Calculated properties

La2NiSn (space group R3m)
functional: HSE06
volume of the unit cell (hexagonal axes): 319.5 Å³
number of formula units Z: 3
volume per atom: 26.63 Å³

ZrFe<sub>2</sub>Si<sub>2</sub> (zirconium iron silicide) (space group I4/mmm)
functional: r2SCAN
volume of the unit cell (Z = 2): 142.7 Å³

Fe3Pd4 (space group C2/m)
functional: HSE12s
volume of the unit cell: 209.3 Å³
number of formula units Z: 2

CuAlSn<sub>2</sub>O<sub>6</sub> (copper aluminum tin oxide) (space group R3)
functional: MACE-MPA-0 (machine-learned potential)
volume of the unit cell (hexagonal axes): 339.3 Å³
number of atoms in the cell: 30
volume per atom: 11.31 Å³

O<sub>9</sub>P<sub>2</sub>Pb<sub>4</sub> (space group P2<sub>1</sub>/c)
functional: r2SCAN
volume of the unit cell: 963.0 Å³
number of formula units Z: 4
volume per atom: 16.05 Å³

Hf2CN (space group P4/mmm)
functional: PET-OMAD-S (machine-learned potential)
volume of the unit cell: 47.15 Å³
number of atoms in the cell: 4

intermetallic Mg<sub>4</sub>Ga<sub>2</sub>Al (space group P-1)
functional: r2SCAN
volume of the unit cell (14 atoms): 277.8 Å³

intermetallic AuCuSn<sub>8</sub> (space group C222)
functional: r2SCAN
volume of the unit cell: 492.8 Å³
number of formula units Z: 2
volume per atom: 24.64 Å³

HfZrO4 (space group P-4m2)
functional: PBE
volume of the unit cell: 68.65 Å³
number of atoms in the cell: 6
volume per atom: 11.44 Å³

intermetallic MoAl<sub>5</sub> (space group P321)
functional: r2SCAN
volume of the unit cell (60 atoms): 908.9 Å³

AlAs<sub>2</sub>Ga<sub>2</sub>Sb (space group I-4m2)
functional: PBE
volume of the unit cell (Z = 2): 308.7 Å³

Nb2CN (space group P4/mmm)
functional: r2SCAN
volume of the unit cell: 43.92 Å³
number of formula units Z: 1
volume per atom: 10.98 Å³

BaSrOSe (space group P4/mmm)
functional: MS2
volume of the unit cell: 108.8 Å³
number of atoms in the cell: 4

Ni6Cu3Sn2Sb (space group P-3m1)
functional: PBEsol
volume of the unit cell: 153.9 Å³
number of atoms in the cell: 12

ClGaTe (space group P6<sub>3</sub>mc)
functional: r²SCAN+rVV10
volume of the unit cell (Z = 2): 183.2 Å³

HN<sub>2</sub>Ti<sub>3</sub> (space group R3m)
functional: PBEsol
volume of the unit cell (hexagonal axes): 169.0 Å³
number of formula units Z: 3